Simulation summary

HSE06 predicts that interstitial Co in SiO2 glass (mean across sites) (remark: this method missed its lab check; a learned potential made the glass; HSE06 spreads holes too much in silica) has a vertical defect level above E_v, charge state 0 to +1 of 2.89 eV and an E_c − E_vert(0→+1) of 4.60 eV.
HSE06 gives a Nb-on-Sc substitution in Sc2O3 glass (mean across sites) (remark: this method missed its lab check; a learned potential made the glass) a vertical defect level above E_v, charge state +2 to +1 of 4.66 eV, an E_c − E_vert(+2→+1) of 0.82 eV, a vertical defect level above E_v, charge state +1 to +2 of 2.47 eV, an E_c − E_vert(+1→+2) of 3.02 eV, a vertical defect level above E_v, charge state +1 to 0 of 5.21 eV and an E_c − E_vert(+1→0) of 0.26 eV.
HSE06 predicts that a Zr-on-Al substitution in Al2HfO5 glass (mean across sites) (remark: this method missed its lab check; a learned potential made the glass; only 3 of 6 sites gave a value) has a vertical defect level above E_v, charge state +1 to 0 of 5.95 eV and an E_c − E_vert(+1→0) of -0.16 eV.
HSE06 predicts that interstitial N in LaAlO3 glass (mean across sites) (remark: this method missed its lab check; a learned potential made the glass) has a vertical defect level above E_v, charge state -2 to -1 of 0.78 eV, an E_c − E_vert(-2→-1) of 4.49 eV, a vertical defect level above E_v, charge state -2 to -3 of 4.48 eV, an E_c − E_vert(-2→-3) of 0.79 eV, a vertical defect level above E_v, charge state -3 to -2 of 1.37 eV and an E_c − E_vert(-3→-2) of 3.89 eV.
HSE06 predicts that F on N's site in amorphous Al3O3N (mean over sites) (remark: this method missed its lab check in oxides; a learned potential made the glass; only 3 of 6 sites gave a value) has a vertical defect level above E_v, charge state 0 to +1 of 1.04 eV and an E_c − E_vert(0→+1) of 3.69 eV.